First-principles data

monoclinic Li8AsCl5 [C2/m]
functional: r2SCAN+rVV10
volume: 19.7 Å³/atom